DFT results

r2SCAN+rVV10 gives ZrSnO3 in R-3 (at 300 K) a lattice thermal conductivity κL of 11 W/m·K, a monoisotopic lattice thermal conductivity of 11 W/m·K, a lattice thermal conductivity at a grain size of 100 nm of 5.0 W/m·K, a phonon thermal diffusivity Dph of 5.7 mm²/s, a volumetric specific heat at constant volume of 1.94 MJ/(m³ K) and a heat-capacity-weighted relative anharmonic linewidth (% of phonon frequency) of 2.1. r²SCAN gives orthorhombic Ga2SrS4 in No. 66 (calculated at 600 K) a lattice thermal conductivity along the a axis of 3.2 W/m·K, a κph ∥ b of 1.2 W/m·K and a κph ∥ c of 1.2 W/m·K. r2SCAN+rVV10 gives trigonal Sr3Se2S in No. 164 (calculated at 300 K) a lattice thermal conductivity along the a axis of 8.7 W/m·K, a κph ∥ b of 8.7 W/m·K and a κph ∥ c of 8.5 W/m·K. r²SCAN predicts that orthorhombic ScLaS3 in No. 62 (calculated at 600 K) has a lattice thermal conductivity along the a axis of 1.5 W/m·K, a κph ∥ b of 1.4 W/m·K and a κph ∥ c of 1.2 W/m·K.